1. La3Ge2S8Cl (space group #15): r2SCAN enthalpy of formation -1.68 eV/atom
2. KLi2CuO2 (space group I4/mmm): SevenNet-l3i5 (machine-learned potential) enthalpy of formation -1.29 eV/atom
3. Zn5In (space group C2/m): r2SCAN enthalpy of formation 0.08 eV/atom
4. Li8PuS6 (space group #148): r2SCAN enthalpy of formation -1.57 eV/atom
5. Mg8Sn8Sb15P (space group #5): HSEsol enthalpy of formation -0.19 eV/atom
6. MgZn2Cr3O8 (space group R-3m): r2SCAN+U enthalpy of formation -2.27 eV/atom
7. Ba6AgSi2 (space group Immm): r2SCAN enthalpy of formation -0.29 eV/atom
8. C26H30N4O9 (space group #5): r2SCAN+rVV10 enthalpy of formation -0.20 eV/atom